{"formula": "Ga7Al3", "sg": "C2/m", "xc": "DFT (PBEsol)", "shortest distance between two atoms [Å]": 2.804}
{"formula": "Sr5Zn2", "sg": "C2/c", "xc": "r2SCAN meta-GGA", "shortest distance between two atoms [Å]": 3.256}
{"formula": "BiTe2Y3", "sg": "C2/m", "xc": "r2SCAN meta-GGA", "shortest distance between two atoms [Å]": 3.103}